Computed values

At the r2SCAN+rVV10 level, orthorhombic PuCuBaSe3 (space group Cmcm) shows an electron density-of-states effective mass of 6.2 m₀, a conduction-band effective DOS at 300 K of 3.9e+20 cm⁻³, a gap to the next-higher conduction band in the same spin channel of 0.02 eV, a hole effective mass mp* of 0.87 m₀, a density of states effective mass of holes of 1.5 m₀ and a valence-band effective DOS at 300 K of 4.8e+19 cm⁻³.
According to r2SCAN+U and HSE06, hexagonal KCo(HCO2)3 (space group P6322) has a static εr of 6.
At the DFT-HSE06 level, a nearest-neighbor B_Be–B_Be pair in alpha-BeO (remark: B_Be–B_Be(-6) has rearranged away from the named sites; some electrons of B_Be–B_Be(-6) may be the host's own; B_Be–B_Be(-6) may not be converged; shallow levels aren't counted) shows a lower limit of the stable charge-state range of -6 e.
According to r2SCAN with HSE06 band edges, Al on Mg's site in MgCrO4 (space group Cmcm) (remark: further charges may be stable) has a trap level Et − Ev (+/0) of 2.62 eV and a donor ionization energy (+/0) of 1.16 eV.
At the r2SCAN+U level, orthorhombic Ta2CuO6 (space group Pbcn) (temperature: 300) shows a r2SCAN+U BTE 4ph share of heat-carrying phonon scattering at T = 300 K of 6.1 % and a phonon mean free path at 50% cumulative lattice thermal conductivity at 300 K (BTE, r2SCAN+U) of 31.1 nm.
According to DFT-r2SCAN, rhombohedral Co3Mn4 (space group R-3) has a D(EF) of 0.56 per eV per atom.
According to r2SCAN shifted to the HSE06 gap, SbOF3 (space group P212121) has a threshold energy for direct absorption of 1 per micrometer of 4.52 eV, a calculated blueshift of the absorption onset from the bandgap of 0.36 eV, a threshold energy for direct absorption of 10 per micrometer of 5.40 eV, an absorption coefficient at 589 nm from direct transitions of 0.00 per μm and a theoretical maximum power conversion efficiency of a 0.5 μm thick solar cell from direct absorption of 0.0 %.
According to optB86b-vdW, rhombohedral Pt2Se3 (space group R-3m) has a ΔHf of -0.3 eV per atom.